Calculated properties

crystal	symmetry	theory	result
Na₂PtAs₂	P4/mbm	r2SCAN	cell volume (Z = 2) 198.4 Å³
InAlGa₂Sb₄	Pmm2	MACE-MPA-0 (machine-learned potential)	cell volume 250.1 Å³; number of formula units Z 1
BaPdP	P6̄m2	r2SCAN+rVV10	cell volume (Z = 1) 72.28 Å³; volume per atom 24.09 Å³
TlAg₂ScF₆	R3̄	r2SCAN	cell volume (hexagonal axes) 506.1 Å³; number of formula units Z 3
C₂₈F₁₄O₆	P2₁/c	SevenNet-0+D3(BJ) (machine-learned potential)	cell volume (96 atoms) 1288 Å³
LaYGa₂O₆	R32	PBEsol	cell volume (hexagonal axes, 30 atoms) 340.2 Å³
B₂AsSb	R3m	PET-OMat-S (machine-learned potential)	cell volume (hexagonal axes) 194.7 Å³; number of atoms in the cell 12; volume per atom 16.22 Å³
chalcopyrite cadmium germanium phosphide	-	r2SCAN+rVV10	cell volume (Z = 4) 355.4 Å³